AlB2-type niobium diboride by DFT (PBEsol) → average DOS within approximately ±0.2 eV of the Fermi level 0.326 states/eV per atom, Fermi-surface average of vF 8.357 10⁵ m/s, Hill-averaged shear modulus GH 217.5 GPa, aggregate Young's modulus Y (VRH) 526.5 GPa, single-crystal elastic constant C11 614.6 GPa, single-crystal elastic constant C12 130.6 GPa; vs measured: Young's modulus = 630 GPa
La5Ru3Al2 (I2_13) by DFT (PBEsol) → direction-averaged CLTE (PBEsol, full QHA, T = 300 K) 10.7 ppm/°C, fraction of the positive thermal expansion canceled by negative-Grüneisen modes at room temperature (PBEsol) 0.0 %
KRh2SiP (Pnma) by r²SCAN+rVV10 → crystal density 5.03 g/cm3, signed distance to the hull of all other phases (positive above) 53 meV atom⁻¹, cohesive energy per atom 4.90 eV atom⁻¹, electronic density of states at the Fermi level N(EF) 0.24 per eV per atom
2H-SiC (P63mc), +2% biaxial strain in the (0001) plane by PBE0@PBE → calculated Eg^dir 5.443 eV; vs measured: unstrained SiC (cubic, F-43m): smallest direct gap = 6.0 eV (300 K)
KAlGeO4 (P31c) by HSE06@PBE → calculated largest gap near EF 5.644 eV, calculated energy gap between occupied and unoccupied states 5.644 eV
Sr2MgMn2P2O2 (I4/mmm), u: 6.5, double counting: following, kelvin: 600 by PBEsol+DMFT at 600 K with U = 6.5 eV, paramagnetic → charge gap of the paramagnetic DMFT solution 1.0 eV, largest long-time local moment (z component, paramagnetic DMFT) 4.5 μB, maximum root-mean-square z component of the instantaneous local moment in DMFT 4.52 μB
Ba3Ga3Si2AsO14 (P321) by DFT (PBEsol) → maximum longitudinal piezoelectric stress coefficient 0.49 C/m2, maximum longitudinal piezoelectric coefficient d33 6.1 pC/N, highest longitudinal piezoelectric g constant 59.6 mV m/N, max. piezoelectric shear coefficient d_shear 12.5 pC/N, hydrostatic piezoelectric coefficient dh 0.0 pC/N, maximum thickness-extensional electromechanical coupling k_t² 1.5 %
CsPd2AuS4 (Cmmm) by r²SCAN+rVV10 → magnetic moment per atom 0.00 μ_B/atom
WSSe (R3m), sheet, 3-layer by PBE+D3(BJ) → cleaving energy 0.65 J/m²
Mg3STe2 (I-4m2) by PBEsol+D3 → single-crystal elastic constant C13 43.29 GPa, single-crystal elastic constant C33 48.60 GPa, single-crystal elastic constant C44 18.09 GPa, Voigt-Reuss-Hill Poisson ratio ν_VRH 0.378, longitudinal sound speed in the polycrystalline material 4.310 km/s, polycrystalline transverse sound velocity 1.906 km/s
TcAlGe (C2/m) by r2SCAN meta-GGA → magnetic moment per atom 0.00 μ_B/atom
K2CdH2Br2 (P4/mmm) by rSCAN → calculated Eg^dir 3.223 eV
HgZnS2 (Cm) by DFT-LDA → hole conductivity effective mass (directional harmonic mean) 0.239 m_0
Zn2TaN3 (Cmc2_1) by r2SCAN meta-GGA → ΔHf -0.69 eV atom⁻¹
MnRhGe (Ima2), transition: Curie by PBE force theorem → Curie–Weiss temperature from the magnetic force theorem 778 K, energy width of the spin-wave dispersion within the force-theorem approach 176 meV, magnon stiffness calculated with the force theorem 172 meV Å²; vs measured: MnRhGe (C22 type, P-62m): Curie-Weiss temperature = 675 K
CdHg3STe3 (Pmm2) by MACE-MPA-0 (machine-learned potential) → ΔHf -0.24 eV atom⁻¹